Computed values

ordered CdSn0.5Ge0.5P2 (I-4), electrons / HSE06 + SOC / Seebeck coefficient at 600 K and a carrier concentration of 1e+18 cm⁻³: -298 μV K⁻¹ / Seebeck coefficient at 600 K and a carrier concentration of 1e+19 cm⁻³: -128 μV K⁻¹ / Seebeck coefficient at 600 K and a carrier concentration of 1e+20 cm⁻³: -76 μV K⁻¹
Zr2N2S (P63/mmc), electrons / r²SCAN + SOC (remark: The undoped crystal's own electrons and holes change the coefficient by 10 μV/K or more up to 10¹⁸ per cm³ at 900 K, and the second set's often at heavier doping and lower temperature too. Those values hang on the gap, and on giving electrons and holes the same relaxation time. r2SCAN usually makes a gap too narrow. HSE06 gives these bands a gap of 1.43 eV) / Seebeck coefficient at 600 K and a carrier concentration of 1e+18 cm⁻³: -545 μV K⁻¹ / Seebeck coefficient at 600 K and a carrier concentration of 1e+19 cm⁻³: -348 μV K⁻¹ / Seebeck coefficient at 600 K and a carrier concentration of 1e+20 cm⁻³: -163 μV K⁻¹ / Seebeck coefficient at 600 K and a carrier concentration of 1e+21 cm⁻³: -49 μV K⁻¹
molybdomenite (PbSeO3), electrons / r²SCAN + SOC / Seebeck coefficient at 600 K and a carrier concentration of 1e+18 cm⁻³: -554 μV K⁻¹ / Seebeck coefficient at 600 K and a carrier concentration of 1e+19 cm⁻³: -357 μV K⁻¹ / Seebeck coefficient at 600 K and a carrier concentration of 1e+20 cm⁻³: -175 μV K⁻¹ / Seebeck coefficient at 600 K and a carrier concentration of 1e+21 cm⁻³: -79 μV K⁻¹
InSeS (P21/c), electrons / HSE06 + SOC / Seebeck coefficient at 600 K and a carrier concentration of 1e+18 cm⁻³: -570 μV K⁻¹ / Seebeck coefficient at 600 K and a carrier concentration of 1e+19 cm⁻³: -373 μV K⁻¹ / Seebeck coefficient at 600 K and a carrier concentration of 1e+20 cm⁻³: -186 μV K⁻¹ / Seebeck coefficient at 600 K and a carrier concentration of 1e+21 cm⁻³: -48 μV K⁻¹
Ga2AgAsSe2 (I-4m2), electrons / HSE06 + SOC / Seebeck coefficient at 600 K and a carrier concentration of 1e+18 cm⁻³: -297 μV K⁻¹ / Seebeck coefficient at 600 K and a carrier concentration of 1e+19 cm⁻³: -128 μV K⁻¹
Ca3B4H12O3 (Cmc21), electrons / HSE06 + SOC / Seebeck coefficient at 600 K and a carrier concentration of 1e+18 cm⁻³: -575 μV K⁻¹ / Seebeck coefficient at 600 K and a carrier concentration of 1e+19 cm⁻³: -378 μV K⁻¹ / Seebeck coefficient at 600 K and a carrier concentration of 1e+20 cm⁻³: -192 μV K⁻¹ / Seebeck coefficient at 600 K and a carrier concentration of 1e+21 cm⁻³: -59 μV K⁻¹
Ba3Al3P5 (R-3c), electrons / r²SCAN + SOC / Seebeck coefficient at 600 K and a carrier concentration of 1e+18 cm⁻³: -676 μV K⁻¹ / Seebeck coefficient at 600 K and a carrier concentration of 1e+19 cm⁻³: -478 μV K⁻¹ / Seebeck coefficient at 600 K and a carrier concentration of 1e+20 cm⁻³: -280 μV K⁻¹ / Seebeck coefficient at 600 K and a carrier concentration of 1e+21 cm⁻³: -91 μV K⁻¹
β-Mo2HfO8, holes / r²SCAN + SOC / Seebeck coefficient at 600 K and a carrier concentration of 1e+18 cm⁻³: 810 μV K⁻¹ / Seebeck coefficient at 600 K and a carrier concentration of 1e+19 cm⁻³: 611 μV K⁻¹ / Seebeck coefficient at 600 K and a carrier concentration of 1e+20 cm⁻³: 413 μV K⁻¹ / Seebeck coefficient at 600 K and a carrier concentration of 1e+21 cm⁻³: 218 μV K⁻¹